DFT results

r2SCAN+rVV10 predicts that Fm-3m ZrN(100) on Pmn21 Cu2HgSiSe4(010) has a shortest interatomic distance across the interface of 2.80 angstrom and an interface dipole barrier of -2.68 eV.
r2SCAN+rVV10 predicts that Si$_2$N$_2$O(100) [Cmc2$_1$] grown on Bi$_2$MgO$_6$(101) [P4$_2$/mnm] has a shortest interatomic distance across the interface of 1.61 angstrom.
r2SCAN+rVV10 predicts that P63/mmc Sm(0001) on I4/mmm Ca2ZnN2(110) has a shortest interatomic distance across the interface of 2.20 angstrom and an interface dipole barrier of 0.56 eV.
r2SCAN+rVV10 predicts that TiN(100) [Fm-3m] grown on Rb$_2$PtC$_2$(10-10) [P-3m1] has a shortest interatomic distance across the interface of 3.04 angstrom and an interface dipole barrier of 1.08 eV.
r2SCAN+rVV10 predicts that Ru(10-10) [P6$_3$/mmc] grown on SiC(110) [F-43m] has a shortest interatomic distance across the interface of 1.99 angstrom and an interface dipole barrier of -0.40 eV.
r2SCAN+rVV10 predicts that Pt$_5$Se$_4$(001) [P2$_1$/c] grown on Gd$_3$BiO$_3$(100) [C2/m] has a shortest interatomic distance across the interface of 2.30 angstrom and an interface dipole barrier of 2.37 eV.